Calculated properties

Crystal	Space group	Case	Theory	Remark	Result
Tl₆MoO₁₂	R3̄	-	PBEsol	-	volume 13.6 Å³/atom
SrNi₂Si₃	Cmcm	-	r²SCAN	-	magnitude of e²qQ/h at the Ni site 10.0 MHz; position of the highest-frequency peak in the nickel NQR spectrum 5.09 MHz
NaNiPS₄	I4/mcm	-	HSE06	-	theoretical bandgap energy 2.61 eV
Cmcm BaPdS2(010) on Pnma Ca3AsN(110)	-	-	r2SCAN+rVV10 with HSE06 band edges	-	VBO (BaPdS₂ − Ca₃AsN) -0.982 eV; CBO (BaPdS₂ − Ca₃AsN) -1.41 eV
AgPdCrO₄	Imma	at 300 K	r2SCAN+U	-	frequency below which phonons contribute 50% of κ_L 69 cm⁻¹; frequency below which phonons contribute 90% of κ_L 290 cm⁻¹
LaAg(SO4)2	P-1	-	r²SCAN	-	Ag 4d orbital occupancy per atom 10; centre of gravity of the occupied Ag 4d states with respect to the top of the valence band -0.56 eV; La 5d orbital occupancy per atom 1.1; centre of gravity of the occupied La 5d states with respect to the top of the valence band -4.87 eV; La 4f orbital occupancy per atom 0.2; centre of gravity of the occupied La 4f states with respect to the top of the valence band -3.31 eV
AgVP2O7	P21/c	-	r2SCAN+U	-	E_form -2.26 eV atom⁻¹
CaCrO₄(100) on rhombohedral InSe(0001)	-	-	r2SCAN+rVV10	-	work per unit area to separate the interface into two free surfaces 0.285 J/m²; shortest nearest-neighbor distance across the interface 3.07 Å; interface dipole 0.0580 eV
ZrMoS₂Te₂	P3m1	-	HSE06	-	average DOS within approximately ±0.4 eV of the Fermi level 0.206 states/eV per atom
BaLa₂MnSe₅	I4/mcm	-	r2SCAN+rVV10	-	electron effective mass in the ab plane 0.45 m_e; electron mass parallel to the c-axis 1.0 m_e
MgHgSn2As4	I-4	Li on Hg's site, in the growth that favours it most	r2SCAN+rVV10 with HSE06 band edges	-	formation energy for E_F in the middle of the band gap 0.52 eV
W₂AlSi	P4mm	-	r²SCAN	-	density of states at the Fermi energy 0.27 per eV per atom
Nb₂O₅–SiO₂–Ta₂O₅ glass (57.4 mol% Nb₂O₅, 36.1 mol% SiO₂, 6.6 mol% Ta₂O₅)	-	-	r2SCAN+rVV10	a learned potential made the glass; the cells have voids	mass per unit volume 4.13 g/cm³
Zr₂Pd₃Au₃	R32	-	r²SCAN	-	magnitude of e²qQ/h at the Pd site 108 MHz; position of the highest-frequency peak in the palladium NQR spectrum 32.3 MHz
LiCuO₂	Fd3̄m	transition: Curie	HSE06 fit to orders	-	T_C^MFA (HSE06 total-energy mapping) 508 K; Curie–Weiss temperature Θ_CW from a spin-model fit to HSE06 energies of magnetic orders 508 K; magnon bandwidth W from a fit to HSE06 energies of magnetic configurations 201 meV; spin-wave stiffness D from HSE06 energy mapping 103 meV Å²
In4Bi	P-3m1	+1.6% uniaxial strain along [1-100]	OFR2	-	volume 27.0 Å³/atom
BeZnGe2N4	Ama2	-	PBEsol	-	CBM effective mass 0.21 m_e
Hf₆MnIn₂	P6̄2m	-	r²SCAN	-	elastic modulus c11 170 GPa; elastic modulus c12 73.2 GPa; elastic modulus c13 74.8 GPa; elastic modulus c33 160 GPa; elastic modulus c44 72.5 GPa
GdHg₈P₁₅	P1	anion: P	r2SCAN+rVV10	-	hydrolysis energy (forming PH₃) -1.25 eV per H₂O
Cs₄KHg₃F₁₂	Im3̄m	-	r²SCAN	metallic, and in good metals electrons carry most of the heat	B/G ratio 2.95; P-wave velocity V_P 3.31 km/s; transverse speed of sound 1.60 km/s; Debye-averaged speed of sound 1.80 km/s; θ_D 198 K; glass limit of κ_lat 0.49 W/(m K)
HfTiAs2	P-3m1	-	r²SCAN	-	wavelength of the dip in R(λ) 500 nm; R_min at the reflectivity dip 38 %
HfTi₂Ta	P4/mmm	-	r²SCAN	-	Hf 5d orbital occupancy per atom 3.1; occupied Hf 5d band centre relative to E_F -1.36 eV; Ti 3d orbital occupancy per atom 2.9; occupied Ti 3d band centre relative to E_F -1.14 eV; Ta 5d orbital occupancy per atom 4.2; occupied Ta 5d band centre relative to E_F -1.50 eV
amorphous Zn76Hf24 oxide	-	-	r2SCAN+rVV10	a learned potential made the glass	harmonic phonon specific heat at 100 K 0.190 kJ/(kg K); harmonic phonon specific heat at 150 K 0.267 kJ/(kg K); harmonic phonon specific heat at 200 K 0.325 kJ/(kg K); harmonic phonon specific heat at 250 K 0.367 kJ/(kg K); harmonic phonon specific heat at 300 K 0.396 kJ/(kg K); harmonic phonon specific heat at 400 K 0.433 kJ/(kg K)
KPdPaS3	Cmcm	-	r²SCAN	-	effective mass of electrons along the crystallographic a axis 3.5 m_e